formula, space group, theory, result, experimental value
Ra2CoMoO6, Fm-3m, r2SCAN+U, calculated density 8.39 g/cm^3; decomposition energy ΔEd (compound minus competing phases) -18 meV/atom, -
CaRh3Ge2, Imma, r²SCAN, calculated density 8.08 g/cm^3; atomization energy per atom 5.13 eV per atom; density of states at the Fermi energy 0.36 per eV per atom, -
Sb2SeS2, C2, r2SCAN+rVV10, calculated density 4.84 g/cm^3; atomization energy per atom 3.17 eV per atom, -
NiGaO(PO4), C2/m, r²SCAN, calculated density 4.26 g/cm^3; atomization energy per atom 5.15 eV per atom, -
LaCuS2, P21/c, r²SCAN, calculated density 5.33 g/cm^3; atomization energy per atom 5.13 eV per atom, "density = 5.29 g/cm³ (monoclinic, single crystal, directly measured density)"
Cs2YMn(CN)6, Fm-3m, r²SCAN, calculated density 2.99 g/cm^3; decomposition energy ΔEd (compound minus competing phases) 50 meV/atom; atomization energy per atom 5.72 eV per atom, -
La6AlInN2, Fm-3m, GGA-PBEsol, calculated density 6.484 g/cm^3; mean nearest-neighbour distance 2.732 angstrom; unit cell dimension a 10.09 angstrom; mean nearest-neighbour (NN) distance of indium for a coordination number of 12 3.568 angstrom; mean nearest-neighbour (NN) distance of aluminum for a coordination number of 12 3.568 angstrom, -
LiWS2, P-1, r²SCAN, calculated density 6.87 g/cm^3; decomposition energy ΔEd (compound minus competing phases) 63 meV/atom; atomization energy per atom 4.88 eV per atom, -